First-principles data

With r2SCAN, we obtain for ScMn<sub>2</sub>Sn<sub>2</sub> intermetallic (I4/mmm, tetragonal) a formation energy of -0.15 eV/atom.
Calculations on Tl2SnHg2Te4 (C2/m) with PET-OMAD-S (machine-learned potential) yield a lowest optical phonon at the zone centre (negative if imaginary) of 22.05 cm⁻¹.
Calculations on the (01-18) surface plane of yttrium boride (YB) (R-3m, rhombohedral) with r²SCAN+rVV10 yield a work function of 2.93 eV.
Calculations on yttrium nickel phosphide (YNi<sub>2</sub>P<sub>2</sub>) (P4/nmm, tetragonal) with r2SCAN yield an electrons per atom (filled shells, Y 4d) of 2.3, an electrons per atom (filled shells, Ni 3d) of 8.9, a band centre from the Fermi level (filled shells, Ni 3d) of -2.67 eV, an electrons per atom (filled shells, P 3p) of 3.7 and a band centre from the Fermi level (filled shells, P 3p) of -4.90 eV.
Calculations on TiCuZn<sub>6</sub> intermetallic (P4/mmm, tetragonal) with r2SCAN yield an absorption of a small sphere in water (400 to 700 nm) of 13 μm²/μm³ and an absorption of a small sphere in water (700 to 1350 nm) of 4.3 μm²/μm³.
Calculations on Pb3Mn5V2O16 (P-3m1) with r²SCAN+U yield an effective density of valence states at 300 K of 4.7e+20 per cm³, a distance to the next valence band of its spin of 0.00 eV and a distance to the valence top of the other spin of 1.40 eV.
Calculations on the (010) surface plane of iridium silicide (Ir<sub>2</sub>Si) (Pnma, orthorhombic) (film 8.0 angstroms in thickness) with PBEsol yield a work function of 5.15 eV.
With PBEsol, we obtain for francium silver copper selenide (FrAgCu<sub>2</sub>Se<sub>2</sub>) (C2/m, monoclinic) ((010) in-plane biaxial strain of +2%) a static dielectric constant of 7.7.